Zr2Co (I4/mcm) by r2SCAN meta-GGA -> largest site-resolved magnetic moment 0.87 μ_B, magnetization 0.00 T, absolute value of the spin polarization at E_F 0.0 %, E(lowest non-FM order) − E(FM) -20 meV per magnetic atom
LiFeO2 (lithium iron(III) oxide) (Pnnm) by HSE06 hybrid DFT -> largest site-resolved magnetic moment 3.98 μ_B, magnetization 0.00 T, E(lowest non-FM order) − E(FM) -183 meV per magnetic atom; vs measured: LiFeO2 (tetragonal, I41/amd): ordered moment 4.5 μB (for Fe, 77 K)
FeBrCl (P6_3mc) by r2SCAN+rVV10 -> largest site-resolved magnetic moment 3.51 μ_B, magnetization 0.00 T
MnReO4 (P-1) by r2SCAN meta-GGA -> largest site-resolved magnetic moment 3.61 μ_B, magnetization 0.00 T, absolute value of the spin polarization at E_F 0.0 %, E(lowest non-FM order) − E(FM) -92.5 meV per magnetic atom
CsFe2O3F (P6322) by DFT (PBE) -> largest site-resolved magnetic moment 3.16 μ_B, magnetization 0.00 T, E(lowest non-FM order) − E(FM) -666 meV per magnetic atom
K2ReF6 (P-3m1) by DFT (PBE) -> largest site-resolved magnetic moment 1.46 μ_B, magnetization 0.00 T, E(lowest non-FM order) − E(FM) -2 meV per magnetic atom
UMn3B2 (P6/mmm) by r2SCAN meta-GGA -> largest site-resolved magnetic moment 2.26 μ_B, magnetization 0.62 T, absolute value of the spin polarization at E_F 49 %
Bi5Mn3Fe3O18 (P1) by r2SCAN+U -> largest site-resolved magnetic moment 3.91 μ_B, magnetization 0.00 T, E(lowest non-FM order) − E(FM) -1 meV per magnetic atom
LiNi3 (P6_3/mmc) by r2SCAN meta-GGA -> largest site-resolved magnetic moment 0.68 μ_B, magnetization 0.50 T, absolute value of the spin polarization at E_F 49 %, E(lowest non-FM order) − E(FM) 39.6 meV per magnetic atom
tavorite lithium vanadium fluorophosphate by r2SCAN+U (remark: the magnetic order is undecided) -> largest site-resolved magnetic moment 1.56 μ_B, magnetization 0.27 T, E(lowest non-FM order) − E(FM) 0.0 meV per magnetic atom
K2LiCrF6 (Fm-3m) by r2SCAN+U (remark: the magnetic order is undecided) -> largest site-resolved magnetic moment 2.40 μ_B, magnetization 0.00 T, E(lowest non-FM order) − E(FM) 0.0 meV per magnetic atom
Fe3Co8Ga (Immm) by DFT (PBE) -> largest site-resolved magnetic moment 2.70 μ_B, magnetization 1.79 T, absolute value of the spin polarization at E_F 69 %, E(lowest non-FM order) − E(FM) 104 meV per magnetic atom